ordered Mg₀.₅Cd₀.₅S (P2₁3) was studied in r²SCAN, where its conventional cell volume (16 atoms) equals 351.8 Å³. TiRhZn (P-3m1) was studied in r²SCAN, where its conventional cell volume (6 atoms) equals 86.50 Å³ and its volume per atom equals 14.42 Å³. Within PET-OMat-S (machine-learned potential), Ti₂SrPbO₆ (P4/mmm) is found to have a conventional cell volume (10 atoms) of 123.9 Å³. Within HSE, Na2Ag2Al (Immm) is found to have a conventional cell volume of 238.1 Å³, a number of formula units Z of 2 and a volume per atom of 23.81 Å³. Cd₄As₂Br₃ (Pa-3) was studied in r2SCAN+D3, where its conventional cell volume (72 atoms) equals 2017 Å³. Al₅Ag₄ (P-1) was studied in GGA-PBEsol, where its conventional cell volume equals 145.7 Å³ and its number of atoms in the cell equals 9. Within PBE+U, Li3Mn2FeO6 (C2/m) is found to have a conventional cell volume (Z = 2) of 226.3 Å³. Within LDA, 3R-NbS2 (R3m) is found to have a conventional cell volume (hexagonal axes) of 163.0 Å³, a number of formula units Z of 3 and a volume per atom of 18.11 Å³. InAuY (P-62m) was studied in r²SCAN, where its conventional cell volume (9 atoms) equals 205.3 Å³ and its volume per atom equals 22.81 Å³. Within GGA-PBE, NiPt₂Fe (P4/mmm) (remark: not the ground state) is found to have a conventional cell volume of 55.10 Å³, a number of formula units Z of 1 and a volume per atom of 13.78 Å³. germanous chloride (GeCl₂) (Pnnm) was studied in rev-vdW-DF2, where its conventional cell volume (6 atoms) equals 153.8 Å³. Within HISS, BiSn₂Zn₂P₂As (C2) is found to have a conventional cell volume of 408.2 Å³ and a number of formula units Z of 2. barium hexafluorohafnate (BaHfF₆) (Fm-3m) was studied in r²SCAN, where its conventional cell volume (32 atoms) equals 779.2 Å³ and its volume per atom equals 24.35 Å³. ordered AlP₀.₂₅As₀.₅Sb₀.₂₅ (P3m1) was studied in PET-MAD-S 1.6 (machine-learned potential), where its conventional cell volume equals 190.9 Å³, its number of atoms in the cell equals 8 and its volume per atom equals 23.86 Å³. Within MEAM (force field), B2 MnNi (Pm-3m) is found to have a conventional cell volume of 23.36 Å³ and a number of atoms in the cell of 2. Au₃RbCs₂As₂ (R-3m) was studied in r2SCAN+rVV10, where its conventional cell volume (hexagonal axes) equals 763.9 Å³ and its number of formula units Z equals 3. Within r2SCAN+rVV10, BaSI (C2/m) is found to have a conventional cell volume of 428.9 Å³ and a number of atoms in the cell of 12. Within Stillinger-Weber (force field), Cd5S2Se3 (C2) is found to have a conventional cell volume of 530.2 Å³, a number of formula units Z of 2 and a volume per atom of 26.51 Å³. Within r²SCAN, Al₂PtTi (P4/mmm) is found to have a conventional cell volume (4 atoms) of 60.88 Å³. CuSrSe₂ (Cmcm) was studied in SevenNet-l3i5 (machine-learned potential), where its conventional cell volume (16 atoms) equals 428.4 Å³. Nb4V2Si5 (Ibam) was studied in r²SCAN, where its conventional cell volume (44 atoms) equals 642.4 Å³ and its volume per atom equals 14.60 Å³. Within GGA-PBE, MoNi4 (I4/m) is found to have a conventional cell volume of 116.8 Å³ and a number of atoms in the cell of 10. Within r²SCAN, BaAl2C2 (Amm2) is found to have a conventional cell volume of 163.3 Å³ and a number of atoms in the cell of 10. Within r2SCAN+rVV10, cesium manganese triiodide (CsMnI₃) (P6₃/mmc) is found to have a conventional cell volume (10 atoms) of 391.0 Å³ and a volume per atom of 39.10 Å³. CrLuO₂ (P2/c) was studied in r2SCAN+U, where its conventional cell volume (8 atoms) equals 120.4 Å³. AcCrO4 (P21/c) was studied in r2SCAN+U, where its conventional cell volume (Z = 4) equals 353.0 Å³. Pb₂SSe (R-3m) was studied in GGA-PBE, where its conventional cell volume (hexagonal axes) equals 342.4 Å³ and its number of formula units Z equals 3. Na3AgMgTeO6 (C2) was studied in r²SCAN, where its conventional cell volume equals 284.4 Å³ and its number of atoms in the cell equals 24. Ga3PSb2 (I-4m2) was studied in GGA-PBEsol, where its conventional cell volume equals 306.1 Å³, its number of atoms in the cell equals 12 and its volume per atom equals 25.51 Å³. Within r2SCAN+rVV10, KBiTi2O6 (I-42m) is found to have a conventional cell volume of 233.1 Å³ and a number of formula units Z of 2. C7H5BrO2 (P21) was studied in r2SCAN+D3(BJ), where its conventional cell volume (30 atoms) equals 324.7 Å³ and its volume per atom equals 10.82 Å³. Within GGA-PBEsol, Ga₂FeMn (Fm-3m) is found to have a conventional cell volume (16 atoms) of 193.0 Å³.